Within r²SCAN, rhombohedral Ti<sub>4</sub>KN<sub>5</sub> [R-3m] is found to have a conventional cell volume (hexagonal axes, Z = 3) of 324.0 Å³.

Within r²SCAN, La2AuIn [Fm-3m] is found to have a cell volume V of 469.3 Å³ and a number of atoms in the cell of 16.

ZrMnIrSi [No. 216] was studied in SevenNet-l3i5 (machine-learned potential), where its unit cell volume equals 233.3 Å³ and its number of formula units Z equals 4.

Fe$_{3}$AsO$_{6}$ [No. 148] was studied in r²SCAN+U, where its unit-cell volume (hexagonal axes) equals 855.6 Å³ and its number of atoms in the cell equals 60.